Computed values

| Formula | Space group | Functional | Result |
|---|---|---|---|
| TcTi<sub>3</sub>AlCo<sub>8</sub>Si<sub>16</sub>O<sub>51</sub> | P1 | r2SCAN+U+rVV10 | volume of the unit cell 1183 Å³; number of formula units Z 1; volume per atom 14.79 Å³ |
| B<sub>3</sub>P<sub>2</sub>Sb | P-4m2 | hybrid DFT (HSE06) | unit cell volume 162.1 Å³; number of atoms in the cell 12; volume per atom 13.50 Å³ |
| La2Cu3Ag | Fmmm | DFT (r2SCAN) | unit-cell volume (Z = 8) 1046 Å³ |
| Mg<sub>2</sub>AgAuSe<sub>4</sub> (magnesium silver gold selenide) | Cmmm | MACE-MPA-0 (machine-learned potential) | cell volume 389.1 Å³; number of atoms in the cell 16; volume per atom 24.32 Å³ |
| HfFeGe (hafnium iron germanide) | P4/nmm | DFT (r2SCAN) | volume of the unit cell 93.69 Å³; number of atoms in the cell 6 |
| PrUTe<sub>6</sub> (praseodymium uranium telluride) | Amm2 | r2SCAN+D4 | volume of the unit cell 504.6 Å³; number of formula units Z 2; volume per atom 31.54 Å³ |
| RuNi<sub>2</sub>Si<sub>6</sub> (ruthenium nickel silicide) | P-3m1 | PET-OMat-S (machine-learned potential) | unit-cell volume 125.8 Å³; number of atoms in the cell 9 |
| SnO2 | P63/mmc | WC | volume of the unit cell 359.3 Å³; number of formula units Z 4 |
| GdMn<sub>3</sub>V<sub>4</sub>O<sub>12</sub> (gadolinium manganese vanadium oxide) | Im-3 | r2SCAN+U | unit-cell volume (Z = 2) 412.8 Å³; volume per atom 10.32 Å³ |
| K4ZnCSe | R3m | DFT (PBE) | unit-cell volume (hexagonal axes, Z = 3) 673.8 Å³ |
| ytterbium | Im-3m | PET-OMat-S (machine-learned potential) | volume of the conventional unit cell (2 atoms) 59.98 Å³ |
| AgInHfBr<sub>6</sub> (silver indium hafnium bromide) | R3 | vdW-DF-cx | unit-cell volume (hexagonal axes) 816.8 Å³; number of formula units Z 3; volume per atom 30.25 Å³ |
| YbIn<sub>3</sub> intermetallic | Pm-3m | DFT (PBEsol) | cell volume (4 atoms) 94.60 Å³ |
| AlRuBiLaO<sub>6</sub> | R3 | DFT (r2SCAN) | unit cell volume (hexagonal axes) 350.8 Å³; number of formula units Z 3 |
| Hg<sub>8</sub>Cd<sub>3</sub>RuTe<sub>12</sub> (mercury cadmium ruthenium telluride) | P1 | r2SCANh | unit cell volume 828.0 Å³; number of atoms in the cell 24 |
| MoSiGe | P3<sub>2</sub>12 | HISS | conventional cell volume 123.9 Å³; number of formula units Z 3 |
| YbMnP<sub>2</sub>O<sub>8</sub> | P-1 | r2SCAN+U | cell volume V 142.2 Å³; number of formula units Z 1 |
| MnV<sub>3</sub>O<sub>7</sub> (manganese vanadium oxide) | Pnma | r2SCAN+U | unit cell volume (Z = 4) 539.9 Å³; volume per atom 12.27 Å³ |
| C10H12P2O4 | P-1 | HSE06+D3 | unit cell volume (28 atoms) 302.6 Å³; volume per atom 10.81 Å³ |
| Rb<sub>2</sub>Sr<sub>2</sub>W<sub>3</sub>O<sub>12</sub> (rubidium strontium tungsten oxide) | C2 | DFT (r2SCAN) | cell volume V 872.1 Å³; number of atoms in the cell 38 |
| TiNb<sub>2</sub>C<sub>2</sub> (titanium niobium carbide) | Immm | DFT (r2SCAN) | cell volume 129.0 Å³; number of formula units Z 2 |
| BaPdO<sub>3</sub> (barium palladium oxide) | Pm-3m | vdW-DF-C09 | unit-cell volume (5 atoms) 66.42 Å³ |
| TiV | Cmmm | DFT (PBE) | volume of the conventional unit cell 60.66 Å³; number of atoms in the cell 4 |
| half-Heusler SnPdZr | - | r2SCAN+rVV10 | unit cell volume 255.3 Å³; number of formula units Z 4; volume per atom 21.27 Å³ |
| HgZn4S5 | I-4 | hybrid DFT (HSE06) | unit cell volume 420.0 Å³; number of atoms in the cell 20 |
| Pb<sub>5</sub>BeS<sub>4</sub>Te<sub>2</sub> | P3m1 | DFT (r2SCAN) | unit-cell volume 405.0 Å³; number of atoms in the cell 12; volume per atom 33.75 Å³ |
| CaFe<sub>2</sub>B<sub>6</sub> (calcium iron boride) | Immm | DFT (r2SCAN) | unit cell volume (18 atoms) 160.2 Å³ |
| MoWGeSi<sub>3</sub> | Amm2 | DFT (PBE) | cell volume V 168.7 Å³; number of atoms in the cell 12 |
| Hf2TiZrO8 | P2/m | DFT (PBE) | unit cell volume 147.4 Å³; number of formula units Z 1 |
| CdHgZnTe<sub>3</sub> (cadmium mercury zinc telluride) | P3m1 | PET-OMat-S (machine-learned potential) | volume of the unit cell 205.4 Å³; number of atoms in the cell 6; volume per atom 34.23 Å³ |
| MgVF<sub>6</sub> (magnesium vanadium fluoride) | Cm | MACE-MPA-0 (machine-learned potential) | unit cell volume (Z = 6) 717.4 Å³ |
| Ta<sub>16</sub>AlGa intermetallic | C2/m | DFT (PBEsol) | cell volume V (36 atoms) 629.0 Å³ |